orthorhombic CaZrO3 (010) covered by cubic MgAl2O4 (100), fit 3 by r2SCAN+rVV10 → shortest interatomic distance across the interface 1.84 Å
P63/mmc Zr(10-11) on Pnma SnSe(100) by r2SCAN+rVV10 → shortest interatomic distance across the interface 2.60 Å, dipole-induced potential shift at the interface -0.04 eV
Cm AlGa3N4(010) [wurtzite (11-20)] on P-43m Cu3VS4(100) by r2SCAN+rVV10 → shortest interatomic distance across the interface 1.89 Å
tetragonal Ba2PbO4 (001) covered by cubic ZrC (100) by r2SCAN+rVV10 → shortest interatomic distance across the interface 1.96 Å, dipole-induced potential shift at the interface 1.80 eV
orthorhombic GdAlO3 (100) covered by cubic RuAl (110) by r2SCAN+rVV10 → shortest interatomic distance across the interface 1.95 Å, dipole-induced potential shift at the interface 1.06 eV
orthorhombic BaSiN2 (010) covered by cubic HfW2 (110) by r2SCAN+rVV10 → shortest interatomic distance across the interface 2.23 Å, dipole-induced potential shift at the interface 5.04 eV
γ-Bi2MoO6 (100) covered by bcc W (110) by r2SCAN+rVV10 → shortest interatomic distance across the interface 2.02 Å, dipole-induced potential shift at the interface 0.0996 eV
tetragonal MnF2 (100) covered by hexagonal La (0001) by r2SCAN+rVV10 → shortest interatomic distance across the interface 2.41 Å, dipole-induced potential shift at the interface -0.59 eV
cubic SiGe (110) covered by α-MoB (001) by r2SCAN+rVV10 → shortest interatomic distance across the interface 2.00 Å, dipole-induced potential shift at the interface 0.155 eV
Fm-3m YB12(100) on P-1 HfZrO4(001) [baddeleyite (001)] by r2SCAN+rVV10 → shortest interatomic distance across the interface 1.50 Å, dipole-induced potential shift at the interface 1.08 eV
rhombohedral NaRhO2 (10-14) covered by fcc Au (100) by r2SCAN+rVV10 → shortest interatomic distance across the interface 2.36 Å, dipole-induced potential shift at the interface 1.31 eV
orthorhombic Cu2CdGeS4 (010) covered by tetragonal TiAl (101) by r2SCAN+rVV10 → shortest interatomic distance across the interface 2.33 Å, dipole-induced potential shift at the interface -0.58 eV
orthorhombic MgGeN2 (010) covered by orthorhombic Ni2Ge (001) by r2SCAN+rVV10 → shortest interatomic distance across the interface 1.83 Å, dipole-induced potential shift at the interface 0.47 eV
rhombohedral CdCl2 (0001) covered by orthorhombic NiSi (011), fit 2 by r2SCAN+rVV10 → shortest interatomic distance across the interface 3.19 Å, dipole-induced potential shift at the interface 0.397 eV
P63/mmc Ta4AlC3(0001) on P-3m1 SnS2(0001) by r2SCAN+rVV10 → shortest interatomic distance across the interface 2.29 Å, dipole-induced potential shift at the interface -0.674 eV
cubic Ge (100) covered by cubic Pd3Sn (100) by r2SCAN+rVV10 → shortest interatomic distance across the interface 2.49 Å, dipole-induced potential shift at the interface 0.479 eV
P-62m Pd2Si(11-21) on I-42d CuGaTe2(110) by r2SCAN+rVV10 → shortest interatomic distance across the interface 2.37 Å, dipole-induced potential shift at the interface 0.53 eV
cubic PbSe (100) covered by bcc W (100) by r2SCAN+rVV10 → shortest interatomic distance across the interface 2.71 Å
cubic Si (111) covered by cubic Ge (111) by r2SCAN+rVV10 → shortest interatomic distance across the interface 2.39 Å
cubic Li2Te (110) covered by rhombohedral NiS (11-20), fit 2 by r2SCAN+rVV10 → shortest interatomic distance across the interface 2.36 Å, dipole-induced potential shift at the interface 1.36 eV
hexagonal MoSe2 (0001) covered by rock-salt NdTe (100) by r2SCAN+rVV10 → shortest interatomic distance across the interface 2.99 Å, dipole-induced potential shift at the interface -1.38 eV
hexagonal SrAs (10-10) covered by TaN (10-10) [P-6m2] by r2SCAN+rVV10 → shortest interatomic distance across the interface 1.98 Å, dipole-induced potential shift at the interface 2.60 eV
SiO2 (001) [I-42d] covered by orthorhombic Mo2C (111) by r2SCAN+rVV10 → shortest interatomic distance across the interface 1.91 Å, dipole-induced potential shift at the interface -4.82 eV
I41md NbP(001) on Fm-3m YN(100) by r2SCAN+rVV10 → shortest interatomic distance across the interface 2.12 Å